{"formula": "Y2RhGa6", "sg": "P-3", "case": "neutral Y vacancy (V(Y)), 27-atom cell", "xc": "r2SCAN+SOC", "density of states within about 0.4 eV of the Fermi energy [states/eV per atom]": 0.470}
{"formula": "Pd5AuAl6", "sg": "P2/m", "case": "In substituting for Pd (site 2 of 3), 1 in 20", "xc": "HSE06", "density of states within about 0.4 eV of the Fermi energy [states/eV per atom]": 0.210}
{"formula": "YNi4Zn8", "sg": "C2/m", "xc": "HSE06", "density of states within about 0.4 eV of the Fermi energy [states/eV per atom]": 0.384}
{"formula": "TaW3S2Se6", "sg": "Pmm2", "xc": "r2SCAN+rVV10", "density of states within about 0.4 eV of the Fermi energy [states/eV per atom]": 0.301}
{"formula": "Ni3SnN", "sg": "Pm-3m", "xc": "r2SCAN+rVV10", "density of states within about 0.4 eV of the Fermi energy [states/eV per atom]": 0.516}
{"formula": "AlB2-type ScB2", "sg": "P6/mmm", "case": "Sr substituting for Sc, 25% Sr", "xc": "r2SCAN", "density of states within about 0.4 eV of the Fermi energy [states/eV per atom]": 0.305}
{"formula": "TaVSi2As2", "sg": "P4mm", "case": "W on the vanadium site (W(V)), 1 in 4", "xc": "SCAN+rVV10", "density of states within about 0.4 eV of the Fermi energy [states/eV per atom]": 0.241}
{"formula": "AgCu2Al", "sg": "P4mm", "case": "neutral Al vacancy (V(Al)), 32-atom cell", "xc": "HSE06", "density of states within about 0.4 eV of the Fermi energy [states/eV per atom]": 0.235}
{"formula": "Sr2Pd", "sg": "I4/mmm", "case": "Pt on the Pd site (Pt(Pd)), 1 in 9", "xc": "PBEsol", "density of states within about 0.4 eV of the Fermi energy [states/eV per atom]": 0.632}
{"formula": "In9SnBi2", "sg": "P4/mmm", "case": "-0.5% biaxial strain in the (001) plane", "xc": "LDA", "density of states within about 0.4 eV of the Fermi energy [states/eV per atom]": 0.492}
{"formula": "Ti5Si3", "sg": "P6_3/mcm", "case": "Nb on the Ti site (Nb(Ti)) (8-fold site), 1 in 30", "xc": "PBEsol", "density of states within about 0.4 eV of the Fermi energy [states/eV per atom]": 0.689}
{"formula": "Pd3ZnIn2", "sg": "P4/mmm", "xc": "HSE06", "density of states within about 0.4 eV of the Fermi energy [states/eV per atom]": 0.297}
{"formula": "V3Fe2", "sg": "C2/m", "xc": "PBEsol", "density of states within about 0.4 eV of the Fermi energy [states/eV per atom]": 1.282, "Hill shear modulus [GPa]": 102.3, "aggregate Young's modulus Y (VRH) [GPa]": 269.3, "max. Γ phonon freq. (computed cell) [1/cm]": 313.7, "Hill-averaged Poisson ratio": 0.317, "isotropic aggregate V_P [km/s]": 7.086}
{"formula": "TaTi3Si4", "sg": "Cmc21", "xc": "r2SCAN", "density of states within about 0.4 eV of the Fermi energy [states/eV per atom]": 0.443, "excess enthalpy over a mechanical mixture of Pnma TiSi and Pnma TaSi [meV/atom]": -19.74}
{"formula": "AgCu2GaS4", "sg": "Pmn2_1", "xc": "r2SCAN", "density of states within about 0.4 eV of the Fermi energy [states/eV per atom]": 0.648}
{"formula": "NbFe2Co8", "sg": "C2/m", "case": "+5.4% shear strain between [010] and [100]", "xc": "r2SCAN", "density of states within about 0.4 eV of the Fermi energy [states/eV per atom]": 0.849, "spin polarization around the Fermi energy [%]": -48.92, "highest spin moment of any atom [Bohr magnetons]": 2.791}
{"formula": "Ta2HfSnSe8", "sg": "C2/m", "xc": "MS1", "density of states within about 0.4 eV of the Fermi energy [states/eV per atom]": 0.330}
{"formula": "Zr2WTi2C5", "sg": "R-3m", "case": "at 4 GPa", "xc": "PBEsol", "density of states within about 0.4 eV of the Fermi energy [states/eV per atom]": 0.256}
{"formula": "ZrMoSe4", "sg": "Pmmn", "case": "on the lattice of ZrMoS4", "xc": "BEEF-vdW", "density of states within about 0.4 eV of the Fermi energy [states/eV per atom]": 0.619}
{"formula": "Ta3FePt", "sg": "Cmme", "case": "on the lattice of Ta3FeNi", "xc": "r2SCAN", "density of states within about 0.4 eV of the Fermi energy [states/eV per atom]": 0.731, "spin polarization around the Fermi energy [%]": -14.41, "highest spin moment of any atom [Bohr magnetons]": 2.436}
{"formula": "Mn5Al6", "sg": "Immm", "xc": "r2SCAN", "density of states within about 0.4 eV of the Fermi energy [states/eV per atom]": 0.463, "spin polarization around the Fermi energy [%]": -32.65, "Hill shear modulus [GPa]": 76.05, "aggregate Young's modulus Y (VRH) [GPa]": 182.0, "highest spin moment of any atom [Bohr magnetons]": 3.156, "Hill-averaged Poisson ratio": 0.197}
{"formula": "HfTa2NbC4", "sg": "Pmm2", "xc": "HSE06", "density of states within about 0.4 eV of the Fermi energy [states/eV per atom]": 0.268}
{"formula": "Sc2AuCd", "sg": "P4/mmm", "xc": "TM", "density of states within about 0.4 eV of the Fermi energy [states/eV per atom]": 0.894}
{"formula": "Ti3As4", "sg": "Pnma", "xc": "PBEsol", "density of states within about 0.4 eV of the Fermi energy [states/eV per atom]": 0.548}
{"formula": "Cr5BSi3", "sg": "P63/mcm", "case": "Nb substituting for Cr (8-fold site), 1 in 20", "xc": "HSE12", "density of states within about 0.4 eV of the Fermi energy [states/eV per atom]": 0.180, "spin polarization around the Fermi energy [%]": -15.58, "highest spin moment of any atom [Bohr magnetons]": 2.251}
{"formula": "Sc4BiTe3", "sg": "Cmmm", "xc": "PBEsol", "density of states within about 0.4 eV of the Fermi energy [states/eV per atom]": 0.657, "Hill shear modulus [GPa]": 33.34, "aggregate Young's modulus Y (VRH) [GPa]": 86.13, "Hill-averaged Poisson ratio": 0.292, "isotropic aggregate V_P [km/s]": 4.195, "polycrystalline transverse sound velocity [km/s]": 2.275}
{"formula": "L13 Pt3Cu", "case": "neutral Cu antisite on the Pt site (Cu(Pt)) (next to 2 Cu and 10 Pt), 32-atom cell", "xc": "OFR2", "density of states within about 0.4 eV of the Fermi energy [states/eV per atom]": 0.963}
{"formula": "Hf6TiMnPd4", "sg": "I4mm", "case": "+4.5% shear strain between [110] and [001]", "xc": "PBEsol", "remark": "not the ground state", "density of states within about 0.4 eV of the Fermi energy [states/eV per atom]": 0.811, "spin polarization around the Fermi energy [%]": 7.53, "highest spin moment of any atom [Bohr magnetons]": 3.001, "strain energy per atom [meV/atom]": 7.181, "shear stress component [GPa]": 3.058}
{"formula": "Si2C", "sg": "P2/m", "xc": "SCAN+rVV10", "density of states within about 0.4 eV of the Fermi energy [states/eV per atom]": 0.106}
{"formula": "Zr4C3S", "sg": "Cmmm", "xc": "mBEEF", "density of states within about 0.4 eV of the Fermi energy [states/eV per atom]": 0.271}
{"formula": "Zr2TiV6Mn3", "sg": "Immm", "case": "+1% uniaxial strain along [001]", "xc": "r2SCAN", "density of states within about 0.4 eV of the Fermi energy [states/eV per atom]": 1.008, "strain energy per atom [meV/atom]": 0.984, "tension-positive uniaxial stress [GPa]": 2.101}
{"formula": "RuIr6Ni", "sg": "P4/mmm", "case": "neutral Ir vacancy (V(Ir)) (next to 8 Ir and 4 Ni), 32-atom cell", "xc": "HSE06", "density of states within about 0.4 eV of the Fermi energy [states/eV per atom]": 0.857}